| formula | symmetry | theory | result |
|---|---|---|---|
| beta-mercury sulfide | - | Stillinger-Weber (force field) | conventional cell volume (8 atoms) 201.0 Å³; volume per atom 25.13 Å³ |
| tetragonal MnPd2Zn | I4/mmm | GGA-PBE | conventional cell volume (Z = 2) 116.9 Å³; volume per atom 14.61 Å³ |
| delafossite CuGaO2 | R-3m | MACE-MPA-0 (machine-learned potential) | conventional cell volume (hexagonal axes, Z = 3) 137.8 Å³ |
| monoclinic Ca3Pt4Al7 | C2/m | r²SCAN | conventional cell volume (28 atoms) 516.9 Å³; volume per atom 18.46 Å³ |
| tetragonal CsAsF6 (cesium hexafluoroarsenate) | P42/mmc | GGA-PBE | conventional cell volume (16 atoms) 619.4 Å³ |
| TaNb3P4 | Cm | r²SCAN | conventional cell volume 254.3 Å³; number of atoms in the cell 16; volume per atom 15.89 Å³ |
| trigonal BaHg2P2 | P-3m1 | r²SCAN | conventional cell volume (5 atoms) 129.7 Å³; volume per atom 25.94 Å³ |
| Ba2Sr3Sb3 | P63/mcm | r²SCAN+rVV10 | conventional cell volume (Z = 2) 626.1 Å³ |
| hexagonal Zr5Si3O | P63/mcm | r²SCAN | conventional cell volume 303.1 Å³; number of atoms in the cell 18; volume per atom 16.84 Å³ |
| trigonal EuTiSbO6 | P312 | r²SCAN | conventional cell volume 116.2 Å³; number of atoms in the cell 9 |
| tetragonal Pt2Ni3 | I4/mmm | GGA-PBEsol | conventional cell volume (Z = 2) 123.9 Å³ |
| orthorhombic lithium hexafluoroferrate | - | r²SCAN+U | conventional cell volume (40 atoms) 401.6 Å³ |
| rock-salt zirconium nitride | - | MACE-MPA-0 (machine-learned potential) | conventional cell volume (Z = 4) 97.95 Å³ |
| monoclinic AuGeAs2 | C2/m | HSE | conventional cell volume 161.3 Å³; number of atoms in the cell 8; volume per atom 20.17 Å³ |
| orthorhombic GaN (gallium nitride) | Cmc21 | DFT-LDA | conventional cell volume (Z = 4) 92.04 Å³ |
| trigonal TaV2CN2 | P3m1 | MACE-MPA-0 (machine-learned potential) | conventional cell volume 58.41 Å³; number of atoms in the cell 6; volume per atom 9.735 Å³ |